Crystal	Space group	Functional	Result
C6H6ClNO2	P2_1/m	r²SCAN+rVV10	electron density of states mass 2.3 m_e; effective density of conduction states at 300 K 9e+19 per cm³; distance to the next conduction band 0.52 eV; hole mass 2.8 m_e; hole density of states mass 8.1 m_e; effective density of valence states at 300 K 5.8e+20 per cm³
HgCr2O7	P32	r²SCAN+rVV10	electron density of states mass 7.0 m_e; effective density of conduction states at 300 K 4.6e+20 per cm³; distance to the next conduction band 0.08 eV; hole mass 3.5 m_e; hole density of states mass 3.5 m_e; effective density of valence states at 300 K 1.7e+20 per cm³
SnAg2CaS4	I-42m	r²SCAN+rVV10	electron density of states mass 0.27 m_e; effective density of conduction states at 300 K 3.4e+18 per cm³; distance to the next conduction band 1.74 eV; hole mass 0.98 m_e; hole density of states mass 1.7 m_e; effective density of valence states at 300 K 5.4e+19 per cm³
Tl3O2H	C2/m	r²SCAN+rVV10	electron density of states mass 2.3 m_e; effective density of conduction states at 300 K 8.5e+19 per cm³; distance to the next conduction band 0.51 eV; hole mass 1.3 m_e; hole density of states mass 3.9 m_e; effective density of valence states at 300 K 2e+20 per cm³
AgYGe2S6	C2/c	r2SCAN	electron density of states mass 2.1 m_e; effective density of conduction states at 300 K 7.6e+19 per cm³; distance to the next conduction band 0.03 eV; hole mass 2.2 m_e; hole density of states mass 3.9 m_e; effective density of valence states at 300 K 1.9e+20 per cm³
Fr2RbAsF6	Fm-3m	r2SCAN	electron density of states mass 4.4 m_e; effective density of conduction states at 300 K 2.3e+20 per cm³; distance to the next conduction band 0.33 eV; hole mass 2.8 m_e; hole density of states mass 5.9 m_e; effective density of valence states at 300 K 3.6e+20 per cm³
YSbF8	P21/m	r2SCAN	electron density of states mass 0.93 m_e; effective density of conduction states at 300 K 2.3e+19 per cm³; distance to the next conduction band 0.79 eV; hole mass 17 m_e; hole density of states mass 17 m_e; effective density of valence states at 300 K 1.8e+21 per cm³
K2MgThTe4	P2/m	r²SCAN+rVV10	electron density of states mass 1.3 m_e; effective density of conduction states at 300 K 3.5e+19 per cm³; distance to the next conduction band 0.93 eV; hole mass 0.90 m_e; hole density of states mass 1.7 m_e; effective density of valence states at 300 K 5.5e+19 per cm³
RaNH	I4mm	r2SCAN	electron density of states mass 0.26 m_e; effective density of conduction states at 300 K 3.3e+18 per cm³; distance to the next conduction band 2.54 eV; hole mass 0.93 m_e; hole density of states mass 2.4 m_e; effective density of valence states at 300 K 9.1e+19 per cm³
Cs2CrCl5·4H2O	C2/c	r²SCAN+U	electron density of states mass 6.1 m_e; effective density of conduction states at 300 K 3.8e+20 per cm³; distance to the next conduction band of its spin 0.00 eV; distance to the conduction bottom of the other spin 0.94 eV; hole mass 16 m_e; hole density of states mass 9.6 m_e
C12H11Br2NO2	P-1	r²SCAN+rVV10	electron density of states mass 9.7 m_e; effective density of conduction states at 300 K 7.6e+20 per cm³; distance to the next conduction band 0.01 eV; hole mass 4.2 m_e; hole density of states mass 5.6 m_e; effective density of valence states at 300 K 3.3e+20 per cm³
WScN3	R3c	r2SCAN	electron density of states mass 2.5 m_e; effective density of conduction states at 300 K 9.8e+19 per cm³; distance to the next conduction band 0.13 eV; hole mass 1.8 m_e; hole density of states mass 9.8 m_e; effective density of valence states at 300 K 7.7e+20 per cm³
C28H30N4NiO8	P-1	r²SCAN+rVV10	electron density of states mass 6.2 m_e; effective density of conduction states at 300 K 3.9e+20 per cm³; distance to the next conduction band of its spin 0.21 eV; distance to the conduction bottom of the other spin 0.00 eV; hole mass 44 m_e; hole density of states mass 9.4 m_e
ThCs2Br4Cl2	C2/m	r²SCAN+rVV10	electron density of states mass 19 m_e; effective density of conduction states at 300 K 2e+21 per cm³; distance to the next conduction band 0.09 eV; hole mass 3.0 m_e; hole density of states mass 5.1 m_e; effective density of valence states at 300 K 2.9e+20 per cm³
Tl2ScNpSe4	P2/m	r²SCAN+rVV10	electron density of states mass 1.5 m_e; effective density of conduction states at 300 K 4.5e+19 per cm³; distance to the next conduction band of its spin 0.00 eV; hole mass 0.78 m_e; hole density of states mass 2.1 m_e; effective density of valence states at 300 K 7.8e+19 per cm³
Fe2TlS2	Cmcm	r2SCAN	electron density of states mass 7.0 m_e; effective density of conduction states at 300 K 4.7e+20 per cm³; distance to the next conduction band of its spin 0.00 eV; hole mass 1.6 m_e; hole density of states mass 7.4 m_e; effective density of valence states at 300 K 5.1e+20 per cm³